monoclinic Ta2SnAs3 (Cm) was studied in the learned potential PET-MAD, at its own relaxed structure and not DFT's, where its volume after relaxation with a machine learning potential equals 19.26 Å^3/atom, its formation energy ΔEf with structures relaxed and evaluated by a machine-learned interatomic potential equals -0.384 eV per atom and its MLIP energy above competing phases (MLIP-relaxed structures) equals 88 meV per atom.